Formula & Symmetry & Functional & Remark & Result \\
\hline
HfTiN2 & C2/m & PET-MAD-S 1.6 (machine-learned potential) & - & unit cell volume 170.9 Å³; number of atoms in the cell 16 \\
BeAl3SiN5 & P1 & r2SCAN & - & unit cell volume 191.4 Å³; number of formula units Z 2 \\
K$_4$CaI$_6$ & #167 & r2SCAN+rVV10 & - & unit cell volume (hexagonal axes) 2736 Å³; number of formula units Z 6; volume per atom 41.46 Å³ \\
ordered NaSe$_{0.5}$S$_{0.5}$ & #186 & PBEsol & - & unit cell volume 185.1 Å³; number of atoms in the cell 8 \\
NaBaNpBr6 & P-31c & r2SCAN+rVV10 & - & unit cell volume 657.7 Å³; number of atoms in the cell 18 \\
ScAl2B6 & P6/mmm & HSE06 & - & unit cell volume 80.10 Å³; number of formula units Z 1 \\
Ca2ZrTiO6 & C2/m & SevenNet-l3i5 (machine-learned potential) & - & unit cell volume 250.3 Å³; number of formula units Z 2 \\
K$_4$NiPdAs$_4$ & #12 & PBE & - & unit cell volume (Z = 2) 566.1 Å³ \\
LiBiTe$_2$ & #8 & r2SCAN+D4 & - & unit cell volume (24 atoms) 728.9 Å³ \\
HfSnS$_3$Se & #8 & r2SCAN+D3(BJ) & - & unit cell volume 284.3 Å³; number of formula units Z 2 \\
V$_2$Pd$_2$GeSi & #26 & PBEsol & - & unit cell volume 168.2 Å³; number of formula units Z 2; volume per atom 14.02 Å³ \\
Co$_2$Ge$_3$Sn & #39 & PET-OMat-S (machine-learned potential) & - & unit cell volume 379.4 Å³; number of formula units Z 4 \\
ZnFeSe$_2$ & #115 & r2SCAN+rVV10 & not the ground state & unit cell volume 88.68 Å³; number of atoms in the cell 4 \\
BaMgTiO$_4$ & #173 & r2SCAN & - & unit cell volume 693.8 Å³; number of atoms in the cell 42 \\
Bi$_4$Se$_3$Te$_3$ & #5 & PET-OMAD-S (machine-learned potential) & - & unit cell volume 610.1 Å³; number of formula units Z 2; volume per atom 30.50 Å³ \\
B20 cobalt monosilicide & #198 & PBE & - & unit cell volume 86.94 Å³; number of atoms in the cell 8 \\
Mn$_3$Co$_4$As & #139 & r2SCAN & - & unit cell volume 185.9 Å³; number of formula units Z 2 \\
La$_2$YSi$_2$ & #127 & r2SCAN & - & unit cell volume (10 atoms) 270.7 Å³ \\
Rb$_2$Cu$_2$STe & #38 & r2SCAN & - & unit cell volume 412.6 Å³; number of formula units Z 2 \\
GeTiO3 & Pm-3m & PBE & - & unit cell volume 58.31 Å³; number of formula units Z 1 \\
Gd$_2$MnAlO$_6$ & #148 & PET-OMat-S (machine-learned potential) & - & unit cell volume (hexagonal axes, Z = 3) 335.3 Å³ \\
W$_2$NbAl$_5$ & #139 & PBEsol & - & unit cell volume (16 atoms) 246.4 Å³ \\
Tl4Si2Te5Se & C2 & r2SCAN+rVV10 & - & unit cell volume 844.6 Å³; number of formula units Z 2; volume per atom 35.19 Å³ \\
GaPV$_2$O$_8$ & #12 & r2SCAN & - & unit cell volume (Z = 2) 261.3 Å³ \\
CO$_2$ (carbon dioxide) & #198 & PBEsol & - & unit cell volume 272.7 Å³; number of formula units Z 8 \\
Ba$_2$Cd & #139 & r2SCAN+rVV10 & - & unit cell volume 275.6 Å³; number of formula units Z 2 \\
RbBi$_2$ & #194 & PBE & - & unit cell volume (Z = 4) 458.9 Å³ \\
NaHSe (sodium hydrogen selenide) & #40 & r2SCAN & - & unit cell volume 528.2 Å³; number of atoms in the cell 24; volume per atom 22.01 Å³ \\
Sr$_3$Pd$_4$Sb$_4$ & #71 & r2SCAN & - & unit cell volume (Z = 2) 562.8 Å³ \\
AgPbPuCl6 & P42nm & r2SCAN+rVV10 & - & unit cell volume 531.0 Å³; number of formula units Z 2; volume per atom 29.50 Å³ \\
LaAlSeS & Pm & HISS & - & unit cell volume (Z = 1) 94.47 Å³ \\
gamma-Be$_2$(BO$_3$)F & - & r2SCAN & - & unit cell volume (hexagonal axes) 212.7 Å³; number of atoms in the cell 21 \\